First-principles data

Calculations on trigonal CsCdGaCl6 (P312) with r2SCAN+SOC yield a unit cell volume of 289.8 Å³ and a number of atoms in the cell of 9.
Calculations on tetragonal NaEuGa6 (P4/mmm) with MACE-MPA-0 (machine-learned potential) yield a unit cell volume of 164.4 Å³ and a number of formula units Z of 1.
With DFT (PBEsol), we obtain for rhombohedral Ag2ZrWO6 (R3) a unit cell volume (hexagonal axes, Z = 3) of 400.9 Å³.
With r2SCAN+rVV10, we obtain for GaTiSbO6 (Imm2) a unit cell volume (72 atoms) of 762.5 Å³.
With PET-OMAD-S (machine-learned potential), we obtain for orthorhombic NbMo (Imma) a unit cell volume of 130.7 Å³, a number of formula units Z of 4 and a volume per atom of 16.34 Å³.
Calculations on rhombohedral SnGe12Si (R3m) with PET-OMAD-S (machine-learned potential) yield a unit cell volume (hexagonal axes) of 980.4 Å³, a number of atoms in the cell of 42 and a volume per atom of 23.34 Å³.
With DFT (PBEsol), we obtain for monoclinic Al3As2PO12 (C2) a unit cell volume (36 atoms) of 491.4 Å³.
With SCAN+rVV10, we obtain for tetragonal LaCoIn5 (P4/mmm) a unit cell volume (7 atoms) of 160.6 Å³ and a volume per atom of 22.94 Å³.
With r2SCAN+rVV10, we obtain for trigonal NaCuZrCl6 (P-31c) a unit cell volume (18 atoms) of 422.6 Å³ and a volume per atom of 23.48 Å³.
Calculations on hexagonal TiO2 (P6222) with DFT (PBEsol) yield a unit cell volume (Z = 3) of 176.1 Å³.
With r2SCAN meta-GGA, we obtain for trigonal Ti3Ga2C2 (P-3m1) a unit cell volume (7 atoms) of 94.71 Å³.
Calculations on Pb3CdTe4 (R-3m) with HSE06 hybrid DFT yield a unit cell volume (hexagonal axes, Z = 3) of 788.1 Å³ and a volume per atom of 32.84 Å³.
With SevenNet-l3i5 (machine-learned potential), we obtain for CoZn5O6 (P3m1) a unit cell volume of 148.9 Å³ and a number of atoms in the cell of 12.
Calculations on EuPS3 (P21/c) with DFT (PBE) yield a unit cell volume of 474.4 Å³ and a number of formula units Z of 4.
With rev-vdW-DF2, we obtain for rhombohedral SnSiWO6 (R3) a unit cell volume (hexagonal axes) of 353.5 Å³ and a number of formula units Z of 3.
Calculations on orthorhombic TiSiGe (F222) with DFT (PBE) yield a unit cell volume of 363.9 Å³ and a number of atoms in the cell of 24.